Simulation summary

Ag₃Bi₃InSe₈ (space group R3̄m, No. 166)
functional: r2SCAN+rVV10
number of 4d electrons per silver atom in filled states: 9.8
Ag 4d-band center vs. E_F (occupied states): -3.73 eV
number of 6s electrons per bismuth atom in filled states: 1.9
Bi 6s-band center vs. E_F (occupied states): -10.53 eV
number of 6p electrons per bismuth atom in filled states: 2.3
number of 5s electrons per indium atom in filled states: 1.0

TiRh6Ir (space group Fm-3m)
functional: r2SCAN meta-GGA
number of 3d electrons per titanium atom in filled states: 2.7
Ti 3d-band center vs. E_F (occupied states): -2.76 eV
number of 4d electrons per rhodium atom in filled states: 8.2
Rh 4d-band center vs. E_F (occupied states): -3.12 eV
number of 5d electrons per iridium atom in filled states: 7.8
Ir 5d-band center vs. E_F (occupied states): -3.60 eV